KBH4 [P42/nmc] was studied in r2SCAN, where its principal component of the electric field gradient at the potassium site equals -0.191 ×10²¹ V/m², its K quadrupolar asymmetry parameter ηQ equals 0.00, its modulus of the potassium nuclear quadrupole coupling e²Qq/h equals 0.278 MHz, its highest K NQR frequency equals 0.139 MHz, its principal component of the electric field gradient at the boron site equals 0.00 ×10²¹ V/m² and its principal component of the electric field gradient at the hydrogen site equals 1.79 ×10²¹ V/m².

Within BEEF-vdW, Sc3RuCoGa4 [P3] is found to have an average DOS within approximately ±0.4 eV of the Fermi level of 0.571 states/eV per atom.

FeLaGe2O7 [P3_221] (ion: Cu, by: interstitial, directions: 1) was studied in r2SCAN+U (on a learned potential's structures, which DFT didn't relax again where its forces were small, with any size correction from that potential's own relaxations), where its Em (Cu_i, lowest-barrier path) equals 1.38 eV.

Ga6AgY [P4/mmm] was studied in r2SCAN, where its n(Ga 4p) per atom summed over filled states equals 2.2 and its band center ε_4p − EF of occupied Ga states equals -3.95 eV.

Within r2SCAN+rVV10, the (312) surface of PdSiTe2 [I-42d] (remark: perhaps lowered by a distortion) is found to have a surface energy per unit area of 0.30 J/m2.

The (100) surface of W5Nb4 [I4/mmm] (14.4 Å film) was studied in r2SCAN+D3(BJ)-ATM, where its average DOS within approximately ±0.2 eV of the Fermi level equals 0.736 states/eV per atom.

KMnCmWO6 [P2_1] was studied in r2SCAN+U, where its E above hull equals 0.0 meV/atom, its volumetric mass density equals 8.01 g/cm³ and its total moment μ_tot equals 0.00 μB per formula unit.

Within r2SCAN, Pt5Ge [C2/m] is found to have a G of 27.0 GPa, an E of 78.0 GPa, a lateral contraction ratio ν of 0.44, a volumetric mass density of 18.9 g/cm³, a bulk modulus B of 220 GPa and an elastic anisotropy (universal index) of 13.

C10H6Ag2N10O6 [C2/c] was studied in r2SCAN+rVV10, where its E above hull equals 545 meV/atom, its cohesive energy of the solid equals 4.74 eV per atom and its volumetric mass density equals 2.59 g/cm³.

Within HISS, Lu substituting for Sc (site 1 of 3) in Sc5SiS5 [C2/m] (1 in 20) is found to have an average DOS within approximately ±0.4 eV of the Fermi level of 0.177 states/eV per atom.

Within r2SCAN with spin–orbit coupling, electron carriers in Sr2NO6H3 [P-62m] is found to have a thermoelectric power (TEP) at 900 K with doping of 1e+18 per cubic centimetre of -756 μV/K, a thermoelectric power (TEP) at 900 K with doping of 1e+19 per cubic centimetre of -558 μV/K, a thermoelectric power (TEP) at 900 K with doping of 1e+20 per cubic centimetre of -360 μV/K and a thermoelectric power (TEP) at 900 K with doping of 1e+21 per cubic centimetre of -168 μV/K.

johannsenite (MnCaSi2O6) was studied in GW (G₀W₀@r2SCAN), where its computed band gap equals 5.39 eV.

Within r2SCAN, Zn4CuRh5 [P4/mmm] is found to have a lightness in the CIE L*a*b* color space of 76, a CIELAB a* (+ red, − green) of 0.00, a CIE b* of -3 and a C* value in CIELAB color space of 3.

RuNi3Ca2Ge4 [P-4m2] was studied in r2SCAN, where its spectral extent of optical hyperbolicity equals 0.00 eV and its ⟨ε2^inter⟩ (800–2500 nm) equals 38.

Within PET-OMat-S (machine-learned potential), AlTi2C [R-3m] (-1.5% biaxial strain in the (11-20) plane, other dimensions held) (remark: without LO-TO splitting) is found to have a highest optical phonon frequency at Γ of 673 cm⁻¹.

SrZrO3 [Pnma] was studied in r2SCAN, where its computed smallest direct gap equals 4.31 eV.

Within r2SCAN+U, V3LiCs2F12 [R-3] is found to have a pressure coefficient of the band gap dE_g/dP of -9.2 meV/GPa, a computed change in band gap per unit volumetric strain of 0.42 eV, a computed slope of the minimum direct gap vs. ln(V/V0) of 0.26 eV, a logarithmic volume derivative of the magnetic moment of 0.02 and a bulk modulus B of 45.3 GPa.

Within PBEsol, AuPt6Sb [Fm-3m] is found to have a ΔHf of -0.09 eV per atom.

A F atom occupying a Se lattice site (F_Se) in Cs3B6H12Se4Br [P6_3mc] (site 6c at 0.23 0.77 0.6) was studied in r2SCAN with HSE06 band edges, where its (0/−) defect level above the top of the valence band equals 2.46 eV and its (0/−) defect level below the bottom of the conduction band equals 3.16 eV.

ZrAl2O5 [Cmcm] was studied in PBEsol, where its low-frequency dielectric constant equals 35.8.

The (210) surface of Ga4Rh8Sc3Ca [Pm-3m] was studied in r2SCAN, where its surface energy per unit area equals 1.76 J/m2.

NpCaK2Se4 [P2/m] was studied in r2SCAN+rVV10, where its effective DOS Nv (T = 300 K) equals 3.7e+19 per cm³, its energy offset ΔE to the next same-spin valence band equals 0.05 eV and its energy distance to the opposite-spin VBM equals 0.33 eV.

In experiments on ScAlO3 (perovskite, Pnma), the density is 4.28 g/cm³. Within r2SCAN, scandium aluminate (ScAlO3) [R3c] is found to have a volumetric mass density of 4.08 g/cm³, an E_compound − E_competing phases of 55 meV/atom and a cohesive energy of the solid of 6.76 eV per atom.

Cr5MoW4 [P4/mmm] was studied in r2SCAN, where its μ0M equals 0.036 T and its Fermi-level spin polarization equals -32 %.

Y2PdSn [Amm2] was studied in r2SCAN, where its worst-axis ρ0λ equals 70.7 ×10⁻¹⁶ Ω m².

PbCdLi2O4 [P2/m] was studied in HSE06, where its computed band gap equals 2.02 eV.

Sn3GaSc5 [P6_3/mcm] was studied in r2SCAN, where its maximum spin moment within an atomic sphere equals 0.20 Bohr magnetons.

Within HSEsol, the (010) surface of Hg3STe2 [Imm2] (13.4 Å film) is found to have a computed band gap of 0.72 eV.

Experiment gives SnO (P4/nmm) a band gap of 0.7 eV (indirect, approximate) and a smallest direct gap of 2.27 eV. α-SnO [P4/nmm] was studied in QSGW with the vertex, where its vertex-corrected QSGW band gap equals 1.03 eV and its vertex-corrected QSGW direct band gap equals 3.17 eV.

Sn4Co4Ca3 [I-43m] was studied in r2SCAN with spin–orbit coupling, where its orbital magnetic moment of cobalt with spins along the a axis equals 0.079 Bohr magnetons.

Within r2SCAN, Tl3CdK2 [Cm] is found to have a g(EF) of 0.36 per eV per atom.

Ga16Co7Cr [P4/mmm] (double counting: fixed, bands: pbesol, kelvin: 600) was studied in PBEsol+DMFT at 600 K with a fixed double counting, paramagnetic, where its DMFT gap in the paramagnetic phase equals 0.0 eV, its long-lived local magnetic moment (DMFT) equals 2.82 Bohr magnetons and its instantaneous local moment from dynamical mean-field theory equals 3.21 Bohr magnetons.